With DFT-r2SCAN, we obtain for Lu3Pt5 (space group P-62m) a cell volume (8 atoms) of 153.8 Å³ and a volume per atom of 19.22 Å³.
With r²SCAN+D3(BJ)-ATM, we obtain for MgZn3S4 (space group P3m1) a volume of the unit cell of 160.7 Å³ and a number of formula units Z of 1.
Calculations on Ti2SiGe (space group P2/m) with PET-OMAD-S (machine-learned potential) yield a cell volume V (4 atoms) of 59.17 Å³ and a volume per atom of 14.79 Å³.
With DFT-PBEsol, we obtain for Na₆SbBi (space group P6̄m2) a unit cell volume (8 atoms) of 237.0 Å³.
Calculations on TaAlMn₂O₆ (space group Fm3̄m) with MACE-MPA-0 (machine-learned potential) (remark: not the ground state) yield a unit cell volume of 457.3 Å³ and a number of atoms in the cell of 40.
Calculations on Ag2CuSn (space group Pmm2) with PET-OMAD-S (machine-learned potential) yield a cell volume V (Z = 2) of 134.0 Å³ and a volume per atom of 16.75 Å³.
Calculations on InGaO₃ (space group R3c) with DFT-PBE yield a unit-cell volume (hexagonal axes, 30 atoms) of 348.6 Å³.
With DFT-r2SCAN, we obtain for HgCu₂SiSeS₃ (space group Cm) a cell volume V of 319.8 Å³ and a number of atoms in the cell of 16.
Calculations on Cr3Mn3C (space group Fd-3m) with DFT-r2SCAN yield a unit cell volume of 1335 Å³ and a number of atoms in the cell of 112.
With DFT-r2SCAN, we obtain for SnSi₄C₅ (space group Imm2) a cell volume of 226.1 Å³ and a number of formula units Z of 2.
With r²SCAN+rVV10, we obtain for NiZrGe (space group P6₃mc) a unit cell volume (6 atoms) of 94.35 Å³ and a volume per atom of 15.73 Å³.
With PET-OMat-S (machine-learned potential), we obtain for SnAu₂Ga₅Sb (space group Imm2) a cell volume of 413.9 Å³ and a number of formula units Z of 2.
Calculations on NbZrGe2As2 (space group P4mm) with DFT-PBEsol yield a cell volume (6 atoms) of 104.8 Å³.
Calculations on Cu₂Ni₃Co (space group P4mm) with DFT-PBEsol yield a volume of the conventional unit cell (6 atoms) of 64.06 Å³.
Calculations on SnTi (space group P6₃/mmc) with DFT-HSE06 yield a unit cell volume (4 atoms) of 88.01 Å³.
With DFT-r2SCAN, we obtain for CuPt₂ (space group Cmcm) a unit cell volume (Z = 4) of 169.9 Å³ and a volume per atom of 14.16 Å³.
With SevenNet-l3i5 (machine-learned potential), we obtain for InBiO₂S (space group I4mm) a conventional cell volume of 169.6 Å³ and a number of atoms in the cell of 10.
With r²SCAN+rVV10, we obtain for NdBr3 (space group Cmcm) a cell volume of 477.1 Å³ and a number of formula units Z of 4.
With DFT-HSE06, we obtain for RuInNaH₆ (space group P312) a cell volume of 101.1 Å³ and a number of atoms in the cell of 9.
Calculations on Ag₃Al (space group Pm3̄m) with MACE-MPA-0 (machine-learned potential) yield a unit cell volume of 68.76 Å³, a number of atoms in the cell of 4 and a volume per atom of 17.19 Å³.
With PET-OMat-S (machine-learned potential), we obtain for hcp Al (space group P63/mmc) a unit-cell volume (2 atoms) of 33.02 Å³.
With rev-vdW-DF2, we obtain for Cd6S3Se2Te (space group P3m1) a cell volume V (Z = 1) of 344.3 Å³ and a volume per atom of 28.69 Å³.
With DFT-HSE06, we obtain for MgLiAgTiSe4 (space group I-4) a volume of the conventional unit cell of 406.8 Å³ and a number of atoms in the cell of 16.
Calculations on Mn₃TaHf₂ (space group R3̄m) with optPBE-vdW yield a unit cell volume (hexagonal axes) of 282.7 Å³ and a number of atoms in the cell of 18.